Calculated properties

formula & space group & functional & result \\
\hline
tetragonal Eu1 Ge3 Ir1 & I4mm & RPBE & cell volume 206.5 Å³; number of atoms in the cell 10 \\
trigonal Ga1 In1 N2 & P3m1 & GFN1-xTB (tight binding) & unit cell volume 59.93 Å³; number of formula units Z 1 \\
Hg3ZnTe4 & R3m & DFT (LDA) & conventional cell volume (hexagonal axes) 771.8 Å³; number of atoms in the cell 24 \\
tetragonal C1 V1 Zr1 & I-42d & DFT (PBEsol) & unit cell volume (24 atoms) 327.5 Å³; volume per atom 13.65 Å³ \\
monoclinic Ga2 In1 N6 Sc3 & C2 & DFT (LDA) & cell volume V (24 atoms) 255.3 Å³; volume per atom 10.64 Å³ \\
orthorhombic Al1 Ga1 N2 & Pna2_1 & CHGNet 0.3.0 (machine-learned potential) & unit cell volume 178.3 Å³; number of formula units Z 4 \\
orthorhombic Rh2 Ta1 Zn1 & Pmmm & hybrid DFT (HSE06) & volume of the unit cell (4 atoms) 58.84 Å³ \\
tetragonal Pb1 Th1 & I4_1/amd & DFT (r2SCAN) & unit cell volume (8 atoms) 246.2 Å³; volume per atom 30.78 Å³ \\